First-principles data

1. monoclinic ZrTi₂S₅Se in Cm, no. 8, using the ZrSn₂S₅Se cell parameters: r²SCAN+rVV10 theoretical smallest direct gap 0.689 eV
2. monoclinic Rb₂Cu(CO₃)₂ in C2/m, no. 12: DFT-r2SCAN nearest neighbours (C–O) 1.25 Å, nearest neighbours (Cu–O) 1.94 Å, nearest neighbours (Rb–O) 2.85 Å